{"formula": "Na₂ZnO₂", "sg": "C2/c", "xc": "r2SCAN+U", "cell volume V [Å³]": 263.0, "number of formula units Z": 4}
{"formula": "CaMg₇Ge₄", "sg": "P4̄3m", "xc": "GGA-PBE", "cell volume [Å³]": 277.4, "number of atoms in the cell": 12}
{"formula": "CsFeS₂", "sg": "Immm", "xc": "r2SCAN+rVV10", "unit-cell volume (Z = 4) [Å³]": 453.3, "volume per atom [Å³]": 28.33}
{"formula": "Mg6ZnGa2", "sg": "P-62m", "xc": "HSE", "unit cell volume [Å³]": 178.8, "number of atoms in the cell": 9}
{"formula": "aluminum diboride", "sg": "P6/mmm", "xc": "PET-OMat-S (machine-learned potential)", "volume of the conventional unit cell (Z = 1) [Å³]": 25.68, "volume per atom [Å³]": 8.560}
{"formula": "LaNb₇O₁₉", "sg": "P321", "xc": "r²SCAN", "unit cell volume [Å³]": 681.5, "number of formula units Z": 2}
{"formula": "CsYSe₄", "sg": "P4/nbm", "xc": "r2SCAN+rVV10", "cell volume V (12 atoms) [Å³]": 350.2}
{"formula": "LaY₄Bi₄Sb", "sg": "Immm", "xc": "GGA-PBEsol", "cell volume V [Å³]": 619.4, "number of atoms in the cell": 20}